| compound | space group | case | functional | remark | result |
|---|---|---|---|---|---|
| InAlP2 | P-4m2 | +3% uniaxial strain along [001] | DFT-PBEsol | without LO-TO splitting | top optical phonon 405 cm⁻¹ |
| BaSnTeO6 | P-31c | at 300 K | DFT-r2SCAN | - | lattice thermal conductivity within one 100 nm grain (a) 5.7 W/(m K); lattice thermal conductivity within one 100 nm grain (b) 5.7 W/(m K); lattice thermal conductivity within one 100 nm grain (c) 2.4 W/(m K) |